Simulation summary

U2SbAsSe2 (space group P21/m) by r2SCAN (remark: another spin order may be lower) => magnetic moment 5.46 μB per formula unit
W5Mn3 (space group P4/mmm) by r2SCAN (remark: another spin order may be lower) => magnetic moment 4.62 μB per formula unit
Cr2SeS2 (space group C2/m) by r2SCAN => magnetic moment 0.00 μB per formula unit
SrLaAlSiO6 (space group F-43m) by HSE06 => magnetic moment 0.00 μB per formula unit
RuCo6Ag3 (space group P3m1) by PBEsol (remark: another spin order may be lower) => magnetic moment 9.14 μB per formula unit
Pb6SiO8 (space group F-43m) by r2SCAN => magnetic moment 0.00 μB per formula unit
Nb7Cu (space group R-3m) by r2SCAN => magnetic moment 0.00 μB per formula unit
Rb3Sn2F7 (space group Fmm2) by r2SCAN => magnetic moment 0.00 μB per formula unit
AgAuO2 (space group C2/m) by HSE06 => magnetic moment 0.00 μB per formula unit
Ac3Th (space group P4/mmm) by r2SCAN => magnetic moment 0.00 μB per formula unit
plutonium triiodide (space group P63/m) by HSE06 (remark: another spin order may be lower) => magnetic moment 5.0 μB per formula unit
TaNCl (space group R-3m) by r2SCAN+rVV10 => magnetic moment 0.00 μB per formula unit
FeV2P2O10 (space group P21/c) by r2SCAN (remark: other calculations of this phase find no net moment) => magnetic moment 6.0 μB per formula unit
CsBa7Ir12O38 (space group R3) by r2SCAN => magnetic moment 0.23 μB per formula unit
EuCuGe3 (space group I4mm) by HSE12s (remark: another spin order may be lower) => magnetic moment 7.00 μB per formula unit
cubic antiperovskite La3AlN by PBEsol => magnetic moment 0.00 μB per formula unit
perovskite neodymium manganite by r2SCAN (remark: 4f moments left out) => magnetic moment 4.0 μB per formula unit
Sc2TiIr5B2 (space group P4/mbm) by r2SCAN => magnetic moment 0.00 μB per formula unit
Co4Pd4Pt5 (space group I4/m) by PBEsol (remark: another spin order may be lower) => magnetic moment 10.77 μB per formula unit
tetragonal TiRh by PBE0 (remark: in its own antiferromagnetic order) => magnetic moment 0.00 μB per formula unit
Pt5Al2O4 (space group R-3m) by r2SCAN => magnetic moment 0.00 μB per formula unit
U2Nb2O11 (space group C2/m) by r2SCAN => magnetic moment 0.00 μB per formula unit
SrIn2Se2 (space group R-3m) by r2SCAN+rVV10 => magnetic moment 0.00 μB per formula unit
SrBe2F6 (space group P2) by r2SCAN0 => magnetic moment 0.00 μB per formula unit